## Zr2BaSrO6 (P4/mmm, no. 123)
rigid-ion Morse (force field) results
cell volume V: 145.8 Å³
number of formula units Z: 1

## Ga4InBP6 (P3m1, no. 156)
DFT-r2SCAN results
unit cell volume: 236.5 Å³
number of atoms in the cell: 12

## Hg2SnSe2Te (I4/mmm)
MACE-MPA-0 (machine-learned potential) results
unit cell volume: 326.4 Å³
number of atoms in the cell: 12

## Hf2SrBa3S8 (C2, no. 5)
DFT-PBEsol results
volume of the conventional unit cell: 812.8 Å³
number of formula units Z: 2
volume per atom: 29.03 Å³

## YAgTe2 (P-3m1, no. 164)
r2SCAN+rVV10 results
unit cell volume (Z = 1): 113.4 Å³
volume per atom: 28.35 Å³

## Zn2CdSe3 (Imm2, no. 44)
PET-OMAD-S (machine-learned potential) results
conventional cell volume: 289.7 Å³
number of atoms in the cell: 12
volume per atom: 24.14 Å³

## Nb4C3N (Pmm2, no. 25)
PET-OMat-S (machine-learned potential) results
unit-cell volume (Z = 1): 92.78 Å³

## LiOH (Cc, no. 9)
r2SCAN+rVV10 results
volume of the conventional unit cell (Z = 4): 90.60 Å³

## Tl3Mg5Rb2 (I4/mmm, no. 139)
DFT-r2SCAN results
volume of the unit cell (Z = 2): 618.6 Å³

## MoTiHf2N4 (P2/m, no. 10)
DFT-PBEsol results
cell volume: 84.09 Å³
number of formula units Z: 1

## Cu5RhPt2 (P3m1)
MACE-MPA-0 (machine-learned potential) results
cell volume V: 108.0 Å³
number of formula units Z: 1
volume per atom: 13.50 Å³

## MoZn2O5 (C2/c, no. 15)
DFT-r2SCAN results
unit-cell volume: 442.9 Å³
number of atoms in the cell: 32

## Cd4SeTe3 (R3m, no. 160)
DFT-PBE results
volume of the unit cell (hexagonal axes): 830.1 Å³
number of formula units Z: 3
volume per atom: 34.59 Å³

## Ir3Cr2V (Cmmm, no. 65)
DFT-r2SCAN results
cell volume (Z = 2): 163.1 Å³

## Heusler AlCu2Hf
DFT (LDA) results
conventional cell volume (Z = 4): 224.6 Å³

## Hg2GeSiAs4 (I-42m)
BEEF-vdW results
volume of the conventional unit cell: 427.2 Å³
number of formula units Z: 2
volume per atom: 26.70 Å³

## CdPbSSe (P-6m2, no. 187)
DFT (LDA) results
cell volume: 246.8 Å³
number of atoms in the cell: 8

## CuAl4 (I4/mmm)
DFT-PBE results
volume of the unit cell (10 atoms): 153.2 Å³
volume per atom: 15.32 Å³

## NiAs-type PtSb (P6_3/mmc, no. 194)
DFT-r2SCAN results
cell volume (Z = 2): 83.65 Å³
volume per atom: 20.91 Å³

## AuIn2 (Fm-3m)
optB86b-vdW results
volume of the conventional unit cell: 290.2 Å³
number of atoms in the cell: 12
volume per atom: 24.18 Å³

## Tl3SrCd2F9 (P-3m1)
DFT-r2SCAN results
volume of the unit cell: 277.8 Å³
number of formula units Z: 1

## hcp Os
AM05 results
unit cell volume: 27.58 Å³
number of atoms in the cell: 2

## ZnPtGe2 (P-3m1, no. 164)
PET-OMAD-S (machine-learned potential) results
cell volume V: 70.57 Å³
number of formula units Z: 1

## GaScN2 (P3m1, no. 156)
DFT-PBEsol results
unit-cell volume: 153.0 Å³
number of formula units Z: 3

## C10H12As2O4 (P-1, no. 2)
HSE06+D3 results
volume of the conventional unit cell: 314.3 Å³
number of formula units Z: 1

## OsSbS (P2_1/c, no. 14)
DFT-r2SCAN results
cell volume: 224.1 Å³
number of formula units Z: 4
volume per atom: 18.68 Å³

## V (Im-3m, no. 229)
HISS results
cell volume V (2 atoms): 25.72 Å³

## InNiRhZr (F-43m, no. 216)
DFT (LDA) results
cell volume: 250.4 Å³
number of formula units Z: 4

## InAl4P4N (Imm2)
SOGGA11 results
cell volume V: 381.7 Å³
number of formula units Z: 2

## Mg15CaO16 (Pmmm, no. 47)
DFT-HSE06 results
volume of the unit cell (Z = 1): 306.2 Å³

## BiTaO4 (P2/c)
DFT-PBEsol results
conventional cell volume: 158.5 Å³
number of formula units Z: 2

## LaK2F5 (P4/mmm, no. 123)
r2SCAN+rVV10 results
unit-cell volume (8 atoms): 143.9 Å³